Calculated properties

At the r2SCAN level, a (011)-oriented surface of Ir3Si4 in Pnma (terminated by Si over Si) shows a perpendicular relaxation of the outermost silicon atoms away from the slab's central plane of -0.25 Å.

According to r2SCAN, a (100)-oriented surface of magnesium orthostannate in P4122 (terminated by half a layer of O over half a layer of Mg, half a layer of O and MgSn) has a perpendicular relaxation of the outermost oxygen atoms away from the slab's central plane of -0.45 Å.

At the r2SCAN level, a (10-10)-oriented surface of Sc3IrGa3Si2 in P-62m (terminated by Sc over Si) shows a perpendicular relaxation of the outermost scandium atoms away from the slab's central plane of -0.16 Å.

According to r2SCAN, a (10-11)-oriented surface of SnVO2 in R-3m (terminated by half a layer of Sn over O) has a perpendicular relaxation of the outermost tin atoms away from the slab's central plane of 0.29 Å.

According to r2SCAN, a (10-12)-oriented surface of Sc2Ni3Si in P63/mmc (terminated by Sc over 2 Ni, Sc and Ni) has a perpendicular relaxation of the outermost scandium atoms away from the slab's central plane of -0.18 Å.

At the r2SCAN level, the (001) surface of Y2Ru2Si2C in C2/m (ending in Si over Ru) shows a perpendicular relaxation of the outermost silicon atoms away from the slab's central plane of 0.01 Å.

According to r2SCAN, a (10-11)-oriented surface of Ca3Cu2Zn2As4 in P-3m1 (terminated by Ca (out of CaAs) over Cu, As (out of CaAs) and As) has a perpendicular relaxation of the outermost calcium atoms away from the slab's central plane of -0.38 Å.

According to r2SCAN, the (101) surface of Ti2Pt2GaSb in I-42d (ending in half a plane of Pt over TiSb, Pt and TiGa) has a perpendicular relaxation of the outermost platinum atoms away from the slab's central plane of -0.29 Å.

According to r2SCAN, a (100)-oriented surface of ScGeO in P4/nmm (terminated by ScGeO over ScGeO) has a perpendicular relaxation of the outermost scandium atoms away from the slab's central plane of -0.13 Å, a perpendicular relaxation of the outermost germanium atoms away from the slab's central plane of -0.13 Å and a perpendicular relaxation of the outermost oxygen atoms away from the slab's central plane of 0.03 Å.

According to r2SCAN, the (110) surface of AgTeO2(NO3) in Pbcn (ending in Ag over 2 O) has a perpendicular relaxation of the outermost silver atoms away from the slab's central plane of -0.14 Å.

At the r2SCAN level, a (0001)-oriented surface of Mg4PdAu3 in R-3m (terminated by half a layer of Au over Mg, Au and Mg) shows a perpendicular relaxation of the outermost gold atoms away from the slab's central plane of -0.39 Å.

According to r2SCAN, the (100) surface of YHfAu4 in P4/mmm (ending in half a plane of YAu2 over HfAu2) has a perpendicular relaxation of the outermost yttrium atoms away from the slab's central plane of -0.07 Å and a perpendicular relaxation of the outermost gold atoms away from the slab's central plane of -0.33 Å.